crystal	symmetry	system	theory	900 K Seebeck coefficient when doped to 1e+18 carriers per cubic centimeter [μV/K]	900 K Seebeck coefficient when doped to 1e+19 carriers per cubic centimeter [μV/K]	900 K Seebeck coefficient when doped to 1e+20 carriers per cubic centimeter [μV/K]	900 K Seebeck coefficient when doped to 1e+21 carriers per cubic centimeter [μV/K]
SnTa2O6	C2/m	electrons	HSE06 + spin-orbit coupling	-747	-549	-352	-169